| crystal | symmetry | method | result |
|---|---|---|---|
| YCu3Ga4 | P4/mmm | r2SCAN | energy above the hull (EAH) 77 meV atom⁻¹; E$_{coh}$ per atom 3.71 eV/atom; Fermi-level density of states 0.37 per eV per atom; γ$_{bare}$ 6.88 mJ/(mol K²); density 7.07 g/cm³ |
| trigonal HfNbTe$_{4}$ | P$\bar{3}$m1, no. 164 | r²SCAN+rVV10 | energy above the hull (EAH) 41 meV atom⁻¹; E$_{coh}$ per atom 4.63 eV/atom; Fermi-level density of states 0.38 per eV per atom; γ$_{bare}$ 5.34 mJ/(mol K²); density 7.50 g/cm³; formation energy E$_{f}$ calculated with spin–orbit coupling (SOC) -0.720 eV/atom |
| tetragonal RhIr$_{4}$Ga$_{5}$ | P4/mmm, no. 123 | r2SCAN | energy above the hull (EAH) 7 meV atom⁻¹; E$_{coh}$ per atom 5.31 eV/atom; Fermi-level density of states 0.26 per eV per atom; γ$_{bare}$ 6.1 mJ/(mol K²); density 14.7 g/cm³; formation energy E$_{f}$ calculated with spin–orbit coupling (SOC) -0.470 eV/atom |
| KGaSb | Pmmn | r²SCAN+rVV10 | energy above the hull (EAH) 50 meV atom⁻¹; E$_{coh}$ per atom 2.65 eV/atom; Fermi-level density of states 0.19 per eV per atom; γ$_{bare}$ 1.35 mJ/(mol K²); density 4.10 g/cm³; formation energy E$_{f}$ calculated with spin–orbit coupling (SOC) -0.404 eV/atom |
| tetragonal V$_{4}$Ir$_{5}$Al | P4/mmm, no. 123 | r2SCAN | energy above the hull (EAH) 36 meV atom⁻¹; E$_{coh}$ per atom 6.45 eV/atom; Fermi-level density of states 0.62 per eV per atom; γ$_{bare}$ 14.6 mJ/(mol K²); density 14.45 g/cm³; formation energy E$_{f}$ calculated with spin–orbit coupling (SOC) -0.648 eV/atom |
| CoPt9Cu2 | P4/mmm | r2SCAN | energy above the hull (EAH) 1 meV atom⁻¹; E$_{coh}$ per atom 5.44 eV/atom; Fermi-level density of states 0.79 per eV per atom; γ$_{bare}$ 22.3 mJ/(mol K²); density 18.6 g/cm³; formation energy E$_{f}$ calculated with spin–orbit coupling (SOC) -0.124 eV/atom |
| cubic ZrNiCu$_{4}$ | F$\bar{4}$3m, no. 216 | r2SCAN | energy above the hull (EAH) 27 meV atom⁻¹; E$_{coh}$ per atom 4.48 eV/atom; Fermi-level density of states 0.31 per eV per atom; γ$_{bare}$ 4.32 mJ/(mol K²); density 8.63 g/cm³ |
| trigonal PdTeS | P3m1, no. 156 | r²SCAN+rVV10 | energy above the hull (EAH) 54 meV atom⁻¹; E$_{coh}$ per atom 3.63 eV/atom; Fermi-level density of states 0.38 per eV per atom; γ$_{bare}$ 2.70 mJ/(mol K²); density 7.23 g/cm³; formation energy E$_{f}$ calculated with spin–orbit coupling (SOC) -0.290 eV/atom |